DFT results

| formula | symmetry | theory | result |
|---|---|---|---|
| Na2O | Fm-3m | PET-MAD (a learned potential that was trained on r2SCAN), at its own relaxed structure and not DFT's | unit-cell volume (Z = 4) 165.5 Å³; volume per atom 13.79 Å³ |
| YPdAs | P-62m | r2SCAN | volume of the conventional unit cell 174.1 Å³; number of atoms in the cell 9 |
| SnO$_{2}$ | Pnma | r2SCAN | cell volume (Z = 4) 139.4 Å³ |
| KPdF3 | Pm-3m | r2SCAN | unit-cell volume 79.80 Å³; number of atoms in the cell 5 |
| NaTe | C2/m | vdW-DF-cx | unit cell volume (8 atoms) 243.7 Å³; volume per atom 30.46 Å³ |
| Mg2Cd3Hg3Se2Te6 | P1 | MACE-MPA-0 (machine-learned potential) | unit cell volume (16 atoms) 556.2 Å³ |
| Sr$_{4}$Hf$_{3}$TiO$_{11}$ | Pm | PBEsol | unit cell volume (19 atoms) 263.7 Å³ |
| Tl$_{3}$Mo$_{2}$Br$_{9}$ | P1 | r2SCAN+rVV10 | conventional cell volume 416.2 Å³; number of formula units Z 1 |
| Ca4GeS5 | I4 | HSE06 | volume of the unit cell (20 atoms) 456.7 Å³; volume per atom 22.84 Å³ |
| Fr4HgP2 | C2/m | PET-MAD-S 1.6 (machine-learned potential) | unit cell volume 631.7 Å³; number of formula units Z 2; volume per atom 45.12 Å³ |
| SrPb3 | Pm-3m | PET-OMAD-S (machine-learned potential) | unit cell volume (Z = 1) 120.8 Å³ |
| La$_{5}$As$_{4}$Bi | I4/mmm | PBEsol | unit cell volume 597.3 Å³; number of formula units Z 2 |
| Na$_{2}$CaPaS$_{4}$ | P2/m | r2SCAN | unit-cell volume (Z = 1) 188.7 Å³ |
| Tl$_{3}$AgMn$_{2}$Br$_{9}$ | P$\bar{3}$m1 | r2SCAN+U+rVV10 | unit-cell volume 439.1 Å³; number of atoms in the cell 15 |
| Pd2In3 | P-3m1 | rVV10 | conventional cell volume 106.4 Å³; number of atoms in the cell 5 |
| Sr3Ca3GeO8 | C2/m | SevenNet-0+D3(BJ) (machine-learned potential) | volume of the conventional unit cell 460.8 Å³; number of atoms in the cell 30 |